Computed values

Formula & Space group & Method & Result \\
\hline
Cu2CdTiSe4 & Fmm2 & GGA-PBEsol & unit cell volume (Z = 4) 727.5 Å³ \\
CdSbO₂F & P2₁/m & vdW-DF2 & volume of the unit cell (Z = 2) 173.9 Å³ \\
TaMoO & C2 & r2SCAN meta-GGA & unit-cell volume (156 atoms) 2287 Å³ \\
zinc-blende SiGe & F-43m & PET-OMAD-S (machine-learned potential) & unit cell volume 169.6 Å³; number of formula units Z 4; volume per atom 21.20 Å³ \\
NiAs-type PtSn & P63/mmc & PET-OMat (a learned potential that was trained on PBE), at its own relaxed structure and not DFT's & cell volume 83.20 Å³; number of formula units Z 2 \\
In₆CrSn₂O₉ & Fm3̄m & PBE+U & cell volume (Z = 4) 1230 Å³ \\
Ti₈Si & P6/mmm & r2SCAN meta-GGA & unit cell volume 291.8 Å³; number of formula units Z 2 \\
Ba₂PdZn₆Al & R3̄m & r2SCAN meta-GGA & volume of the conventional unit cell (hexagonal axes) 675.3 Å³; number of atoms in the cell 30; volume per atom 22.51 Å³ \\
gallium sesquisulfide & Cmc2₁ & rVV10 & unit-cell volume 417.0 Å³; number of atoms in the cell 20 \\
rocksalt zirconium mononitride & Fm3̄m & GGA-PBEsol & volume of the unit cell (Z = 4) 93.84 Å³ \\
NaMgHg₂F₈ & C2/m & r2SCAN meta-GGA & cell volume V 344.2 Å³; number of formula units Z 2; volume per atom 14.34 Å³ \\
Ni₄RhAl₅ & P4/mmm & PET-OMat-S (machine-learned potential) & volume of the conventional unit cell 123.5 Å³; number of formula units Z 1 \\
W₃Zn₂CdGe₆ & Fmmm & PET-OMAD-S (machine-learned potential) & unit-cell volume (48 atoms) 749.4 Å³ \\
CaCu₂P & I4̄m2 & PET-OMat-S (machine-learned potential) & unit-cell volume 147.4 Å³; number of formula units Z 2; volume per atom 18.43 Å³ \\
GaAl₂P₃ & P3m1 & PET-OMat-S (machine-learned potential) & cell volume (6 atoms) 125.2 Å³ \\
HfNbInC & P3̄m1 & HSE06 hybrid DFT & volume of the conventional unit cell 132.8 Å³; number of atoms in the cell 8 \\